Computed values

| Formula | Space group | Theory | Result |
|---|---|---|---|
| rhombohedral Na2HfWO6 | No. 148 | TPSSh | volume of the conventional unit cell (hexagonal axes) 364.1 Å³; number of atoms in the cell 30; volume per atom 12.14 Å³ |
| tetragonal Ta2Ir | No. 139 | revTPSS | unit-cell volume (6 atoms) 99.31 Å³ |
| orthorhombic AlTi2O5 | No. 63 | r2SCAN meta-GGA | unit cell volume (32 atoms) 346.9 Å³ |
| orthorhombic MnCoB2 | No. 31 | PET-OMat-S (machine-learned potential) | unit-cell volume (Z = 2) 64.47 Å³; volume per atom 8.059 Å³ |
| tetragonal Hg2SeS | No. 115 | DFT-LDA | unit cell volume 105.3 Å³; number of formula units Z 1; volume per atom 26.31 Å³ |
| monoclinic Sr2YNbO6 | No. 14 | HSE06 hybrid DFT | conventional cell volume (Z = 2) 279.8 Å³; volume per atom 13.99 Å³ |
| tetragonal Cd4HgTe5 | No. 119 | MACE-MPA-0 (machine-learned potential) | unit-cell volume 737.3 Å³; number of formula units Z 2 |
| cubic La3Cu4In4 | No. 217 | PET-OMat-S (machine-learned potential) | volume of the conventional unit cell 515.8 Å³; number of atoms in the cell 22 |
| cubic MnIrSn | No. 216 | rVV10 | unit cell volume 237.2 Å³; number of formula units Z 4 |
| Sr2ZrTiO6 | P4mm | SCAN | conventional cell volume (10 atoms) 131.6 Å³ |
| Zr3Co | Pnma | r2SCAN meta-GGA | unit-cell volume 322.1 Å³; number of atoms in the cell 16 |
| rhombohedral BiScO3 | No. 161 | TM | conventional cell volume (hexagonal axes) 410.4 Å³; number of atoms in the cell 30 |
| ZnO | F-43m | PBEsol+U | unit cell volume 85.25 Å³; number of atoms in the cell 8 |
| orthorhombic TlAuF4 | No. 71 | r2SCAN meta-GGA | unit cell volume 403.0 Å³; number of atoms in the cell 24 |
| tetragonal TaPd5Si | No. 123 | optB88-vdW | cell volume V 109.8 Å³; number of atoms in the cell 7 |
| W2Al3 | I4/mmm | PET-OMat-S (machine-learned potential) | cell volume 155.8 Å³; number of formula units Z 2 |
| triclinic C14H14CuN4O6 | No. 2 | r²SCAN+rVV10 | unit-cell volume (Z = 1) 379.1 Å³ |
| Cd3In2SnO8 | Cm | MACE-MPA-0 (machine-learned potential) | cell volume V (28 atoms) 416.1 Å³ |
| tetragonal SrTe2 | No. 129 | r²SCAN+rVV10 | unit cell volume 199.2 Å³; number of formula units Z 2 |
| hexagonal BaAu2 | No. 191 | DFT (PBEsol) | volume of the unit cell (Z = 1) 81.50 Å³ |
| MnP3O9 | Cc | r²SCAN+U | cell volume 1908 Å³; number of atoms in the cell 156; volume per atom 12.23 Å³ |
| LaSrMg4 | F-43m | DFT-LDA | unit-cell volume (Z = 4) 660.5 Å³ |
| orthorhombic Al4NAs3 | No. 25 | GFN1-xTB (tight binding) | cell volume V 149.1 Å³; number of atoms in the cell 8 |
| monoclinic Cu2TiS3 | No. 9 | PET-OMAD-S (machine-learned potential) | unit cell volume (Z = 4) 430.5 Å³ |